First-principles data

tetragonal MnNi$_{15}$Al$_4$ (P4/mmm)
functional: DFT-r2SCAN
conventional cell volume (20 atoms): 220.2 Å³